Calculated properties

Within HSE06, UPt4B [P6/mmm] (remark: another spin order may be lower) is found to have a net moment per formula unit of 2.08 μB.
Within PBEsol, SrCd2In2 [I4/mmm] is found to have a net moment per formula unit of 0.00 μB.